{"formula": "tantalum molybdenum nitride (TaMoN2)", "sg": "P-3m1, #164", "case": "(11-20) facet, 8.6 Å slab", "xc": "GGA-PBEsol", "WF [eV]": 3.78}
{"formula": "Mg2PdAl intermetallic", "sg": "P6_3/mmc, #194", "case": "(0001) facet, 8.6 Å slab", "xc": "GGA-PBEsol", "WF [eV]": 3.02}